First-principles data

r2SCAN run on Mn3NiH in P-4m2 finished: cell volume V (Z = 1) = 54.25 Å³, volume per atom = 10.85 Å³
MACE-MPA-0+D3(BJ) (machine-learned potential) run on In2S3 in Pnma, orthorhombic finished: volume of the conventional unit cell (Z = 4) = 506.7 Å³, volume per atom = 25.34 Å³
r2SCAN run on LaAuZn2In in I-4m2, tetragonal finished: volume of the conventional unit cell = 214.2 Å³, number of formula units Z = 2, volume per atom = 21.42 Å³
HISS run on TiS in P-62m, hexagonal finished: volume of the unit cell (Z = 3) = 98.20 Å³